Calculated properties

Li-Fe-Ru-Al compound LiFe$_2$Ru$_6$Al$_3$ (space group Immm) by DFT-r2SCAN → volume 13 A^3/atom
Br$_4$Cl$_2$PuRb$_2$ (space group C2/m) by r²SCAN+U → magnitude of C$_Q$(Br) 82.4 MHz, highest NQR transition frequency for Br 41.5 MHz, electric field gradient V$_{zz}$ at Cl 5.17 ×10²¹ V/m², EFG asymmetry parameter η at the Cl site 0.36, magnitude of C$_Q$(Cl) 10.2 MHz, highest NQR transition frequency for Cl 5.21 MHz
PRhTe (space group P2$_1$/c) by DFT-r2SCAN → avg. Bader charge (Rh) -0.07 e, avg. Bader charge (P) -0.05 e, avg. Bader charge (Te) 0.12 e
strontium yttrium aluminum oxide Sr$_6$Y$_2$Al$_4$O$_{15}$ (space group C2) by r²SCAN shifted to the HSE06 gap → n$_∞$ 1.77, high-frequency dielectric constant 3.13, refractive index n (λ = 589 nm) 1.79, birefringence Δn at long wavelengths 0.020, Δn at 589 nm 0.021, Abbe value 49
vanadium gallium carbide V$_3$GaC (space group Pnma) by DFT-r2SCAN → largest local moment 0.89 μ_B, magnetic polarization J 0.00 T, spin polarization ratio at the Fermi energy (absolute value) 0.00 %, lowest energy among non-FM spin configurations, referenced to FM -10 meV per magnetic atom
dysprosium titanium silicide DyTiSi (space group P4/nmm) by DFT-r2SCAN → ρλ figure of merit along the worst transport axis 432 ×10⁻¹⁶ Ω m², spin polarization P of the electric current 10 %
Li-Cd-In compound Li$_3$Cd$_2$In$_3$ (space group Immm) by r²SCAN+rVV10 → density 6.09 g/cm^3, decomposition energy (negative if stable) 42 meV atom⁻¹, cohesive energy per atom 2.18 eV/atom, density of states at the Fermi energy 0.31 per eV per atom
Ba3SrS4 (space group Cmmm) by r²SCAN+rVV10 → conduction-band effective mass 0.47 m0
B$_2$CaO$_6$Sc (space group R$\bar{3}$) by DFT-r2SCAN → DOS(E$_F$) 0.45 per eV per atom
rubidium lanthanum fluoride RbLaF$_4$ (space group Pnma), for T = 300 K by DFT-r2SCAN → frequency at which the normalised accumulated lattice thermal conductivity reaches 50% 43 1/cm, frequency at which the normalised accumulated lattice thermal conductivity reaches 90% 128 1/cm
bismuth nickel protactinium oxide BiNiPaO$_6$ (space group P312) by r²SCAN+U → conduction-band effective mass 2.10 m0
ZnTi3B4 (space group #47) by DFT (LDA) → calculated bandgap 0.0 eV